First-principles data

URh2Ge2 (I4/mmm) | DFT (r2SCAN) | density of states at the Fermi level 0.71 per eV per atom
RaLaCl4 (C2/c) | r2SCAN+rVV10 | visible transmittance T_vis at a film thickness of 10 nm 83 % | hyperbolic bandwidth 0.87 eV | average interband contribution to Im(ε) in the 800–2500 nm range 0.38
Cu2BeSiTe4 (I-42m) | r2SCAN+rVV10 shifted to the HSE06 gap | refractive index n (λ → ∞) 3.12 | ε_inf 9.73 | refractive index n (λ = 589 nm) 3.25 | Δn(λ → ∞) 0.098 | optical birefringence at 589 nm 0.438 | E_onset (direct absorption, α = 1/μm) 1.15 eV
B1 Ir1 Ni1 (F-43m) | DFT (r2SCAN) | formation energy from the elements -0.2 eV per atom
Sc6CoZn3 (P21/m) | DFT (r2SCAN) | calculated bandgap 0.0 eV
Ba3RhC3N3 (P63/m), (0001) surface, 5.7 Å film | DFT (PBEsol) | surface ionization potential 2.0 eV
As1 Ba1 La1 O1 (Pmc21) | r2SCAN+rVV10 (remark: elastically unstable) | D_calc 5.16 g/cc
C22H22N6O4 (P-1) | hybrid DFT (HSE06) | calculated smallest valence-to-conduction band separation at the same k-point 3.59 eV | calculated energy gap including spin-orbit interaction 3.59 eV
Cu1 Mg2 Ru1 (P4/mmm), +3% (110) biaxial strain | DFT (r2SCAN) | lattice strain perpendicular to the (110) planes -2.191 %
orthorhombic ZnSiN2 (Pna21) | DFT (r2SCAN) | B_0 214 GPa
C4 Sc1 Ta2 Zr1 (I4/mmm) | DFT (r2SCAN) (remark: metallic, and in good metals electrons carry most of the heat) | Pugh ratio (K/G) 1.29 | longitudinal sound velocity v_L 7.55 km/s | shear-wave speed c_s 4.65 km/s | Debye sound velocity v_D 5.13 km/s | Debye temperature 672 K | amorphous limit of the lattice thermal conductivity 1.8 W m-1 K-1
Al1 Ga1 Mg1 S4 (I-4), mobile holes (h⁺) | r2SCAN + spin-orbit coupling | peak thermoelectric power factor per relaxation time at 300 K 31 ×10¹⁰ W/(m K² s) | peak thermoelectric power factor per relaxation time at 600 K 33 ×10¹⁰ W/(m K² s) | peak thermoelectric power factor per relaxation time at 900 K 36 ×10¹⁰ W/(m K² s)
silver chromium diselenide (R-3m) | r2SCAN shifted to the HSE06 gap | calculated offset of the absorption onset above the band gap 0.77 eV | E_onset (direct absorption, α = 10/μm) 1.66 eV | 589 nm absorption coefficient due to k-conserving transitions 39 per μm | η_max of an ideal 0.5 μm thick solar cell (direct transitions only) 11.9 %
Cd2 Mn1 S3 (P63mc), +2% (11-20) biaxial strain | DFT (PBEsol) (remark: not the ground state) | lowest Γ-point phonon frequency excluding acoustic modes (imaginary reported as negative) 25.58 cm-1
YCuZnAl2 (I4mm) | DFT (PBEsol) | room-temperature resistivity 10 micro-ohm cm
PtTiF7 (C2/c) | HSE06+D3 | net magnetic moment μ 0.0 μ_B/atom
HgAl2Se2 (P-3m1) | hybrid DFT (HSE06) | calculated smallest valence-to-conduction band separation at the same k-point 1.32 eV | calculated energy gap including spin-orbit interaction 0.67 eV
amorphous Li15.2Si13B11.7Al3.5O56.5 | r2SCAN+rVV10 (remark: a learned potential made the glass) | average Born effective charge of Al 2.66 e | average Born effective charge of B 2.13 e | average Born effective charge of Li 1.06 e | average Born effective charge of O -1.61 e | average Born effective charge of Si 3.11 e
Fe4 Hf1 Mg1 (F-43m) | DFT (r2SCAN) | ω_p 3.79 eV | r.m.s. Fermi speed 2.49 ×10⁵ m/s | ρλ 11.4 ×10⁻¹⁶ Ω m² | transport spin polarization 43 %
HfFe4Zn8 (I4/mmm) | DFT (r2SCAN) | average partial charge on hafnium by Bader partitioning 1.56 e | average partial charge on iron by Bader partitioning -0.07 e | average partial charge on zinc by Bader partitioning -0.16 e
Mg3Hg2ZnSe6 (P3m1) | DFT (PBEsol) | lowest Γ-point phonon frequency excluding acoustic modes (imaginary reported as negative) 18.76 cm-1
Ba1 Co4 O12 Sr3 (P1) | r2SCAN+U | energy above the ground-state hull 8 meV/atom | D_calc 5.48 g/cc
(010) Bi1 O6 Pb2 Sc1 surface (P21/c), 8.8 Å slab | DFT (r2SCAN) | surface electron affinity (EA) 4.7 eV
(121) orthorhombic yttrium nickelate surface, top layer O, then 4 O and Y | DFT (r2SCAN) | vertical relaxation of surface oxygen (negative towards the centre of the slab) -0.76 angstrom